First-principles data

At the PBEsol+DMFT level, MoGeO2 (space group C2/m) (-2% biaxial strain in the (010) plane) shows a largest lasting moment of a d shell in the paramagnet of 0.111 μB, a largest instantaneous moment of a d shell of 1.627 μB and a mass enhancement of the quasiparticles of 1.119.
At the PBEsol+DMFT level, Ir₆TiZr (space group Fm-3m) shows a largest lasting moment of a d shell in the paramagnet of 0.042 μB, a largest instantaneous moment of a d shell of 1.561 μB and a mass enhancement of the quasiparticles of 1.009.
At the PBEsol+DMFT level, CCrFe₂Sn (space group P4/mmm) (+1% biaxial strain in the (001) plane) shows a largest lasting moment of a d shell in the paramagnet of 1.028 μB, a largest instantaneous moment of a d shell of 2.123 μB and a mass enhancement of the quasiparticles of 2.536.
According to PBEsol+DMFT, BaCoLa₂O₁₂SrTe₂ (space group R3) has a largest lasting moment of a d shell in the paramagnet of 2.857 μB and a largest instantaneous moment of a d shell of 2.886 μB.
At the PBEsol+DMFT level, a Ti atom occupying a Zr lattice site (Ti_Zr) (site 2 of 2) in HfN₄SrZr₂ (space group R3m) (1 in 8) shows a largest lasting moment of a d shell in the paramagnet of 0.072 μB and a largest instantaneous moment of a d shell of 1.335 μB.
According to PBEsol+DMFT, Al₃Fe₄ (space group I4/mmm) (+1.5% uniaxial strain along [001]) has a largest lasting moment of a d shell in the paramagnet of 1.544 μB, a largest instantaneous moment of a d shell of 2.204 μB and a mass enhancement of the quasiparticles of 3.671.
According to PBEsol+DMFT, MnP-type SV (+1.6% uniaxial strain along [100]) has a largest lasting moment of a d shell in the paramagnet of 0.461 μB, a largest instantaneous moment of a d shell of 1.904 μB and a mass enhancement of the quasiparticles of 1.562.
According to PBEsol+DMFT, Mg₃MoN₄ (space group Pmn2₁) has a largest lasting moment of a d shell in the paramagnet of 0.000 μB and a largest instantaneous moment of a d shell of 1.648 μB.
According to PBEsol+DMFT, a Co atom occupying a Zn lattice site (Co_Zn) in chalcopyrite-type P₂SiZn (1 in 8) has a largest lasting moment of a d shell in the paramagnet of 2.616 μB and a largest instantaneous moment of a d shell of 2.719 μB.
At the PBEsol+DMFT level, Co₂NiPtSi₄ (space group Amm2) shows a largest lasting moment of a d shell in the paramagnet of 0.274 μB, a largest instantaneous moment of a d shell of 1.352 μB and a mass enhancement of the quasiparticles of 1.478.
According to PBEsol+DMFT, Pt8Ni2ZnHg (space group I4/mmm) has a largest lasting moment of a d shell in the paramagnet of 0.452 μB, a largest instantaneous moment of a d shell of 1.092 μB and a mass enhancement of the quasiparticles of 1.411.
At the PBEsol+DMFT level, Al₃NiRu₄ (space group P4/mmm) shows a largest lasting moment of a d shell in the paramagnet of 0.120 μB, a largest instantaneous moment of a d shell of 1.448 μB and a mass enhancement of the quasiparticles of 1.249.
According to PBEsol+DMFT, Ag₆Co (space group R-3m) has a largest lasting moment of a d shell in the paramagnet of 1.774 μB and a largest instantaneous moment of a d shell of 1.921 μB.
At the PBEsol+DMFT level, BaFeP (space group P4/nmm) shows a largest lasting moment of a d shell in the paramagnet of 0.269 μB, a largest instantaneous moment of a d shell of 1.698 μB and a mass enhancement of the quasiparticles of 1.237.
At the PBEsol+DMFT level, Nb2Mn3Pt (space group R-3m) shows a largest lasting moment of a d shell in the paramagnet of 0.585 μB and a largest instantaneous moment of a d shell of 2.115 μB.
At the PBEsol+DMFT level, the Au₄HfV (110) surface (space group P4/mmm) (7.4 Å film) shows a largest lasting moment of a d shell in the paramagnet of 2.932 μB and a largest instantaneous moment of a d shell of 3.197 μB.
According to PBEsol+DMFT, a Rh atom occupying a Ge lattice site (Rh_Ge) in hexagonal GeMn₃ (space group P6₃/mmc) (1 in 6) has a largest lasting moment of a d shell in the paramagnet of 3.483 μB and a largest instantaneous moment of a d shell of 3.656 μB.
According to PBEsol+DMFT, LaCuO3 (space group R-3c) (-1% biaxial strain in the (0001) plane) has a largest lasting moment of a d shell in the paramagnet of 0.105 μB, a largest instantaneous moment of a d shell of 0.942 μB and a mass enhancement of the quasiparticles of 1.315.
At the PBEsol+DMFT level, C₄GeMoW₂ (space group P3m1) (on the lattice of W2MoSiC4) shows a largest lasting moment of a d shell in the paramagnet of 0.190 μB, a largest instantaneous moment of a d shell of 1.751 μB and a mass enhancement of the quasiparticles of 1.059.
According to PBEsol+DMFT, CoCrNiPt (space group Pmmm) has a largest lasting moment of a d shell in the paramagnet of 2.355 μB and a largest instantaneous moment of a d shell of 2.996 μB.
According to PBEsol+DMFT, C₃HfTa₂V (space group P1) has a largest lasting moment of a d shell in the paramagnet of 0.232 μB, a largest instantaneous moment of a d shell of 1.798 μB and a mass enhancement of the quasiparticles of 1.150.
At the PBEsol+DMFT level, CoPt₃ (space group P4/nmm) shows a largest lasting moment of a d shell in the paramagnet of 1.326 μB, a largest instantaneous moment of a d shell of 1.808 μB and a mass enhancement of the quasiparticles of 2.486.
According to PBEsol+DMFT, the FMnO₃Sr₂ (100) surface (space group P4/nmm) (5.7 Å film) (remark: not the ground state) has a largest lasting moment of a d shell in the paramagnet of 3.891 μB and a largest instantaneous moment of a d shell of 3.983 μB.
At the PBEsol+DMFT level, Li₇Rh (space group Fm-3m) shows a largest lasting moment of a d shell in the paramagnet of 0.039 μB, a largest instantaneous moment of a d shell of 0.987 μB and a mass enhancement of the quasiparticles of 1.043.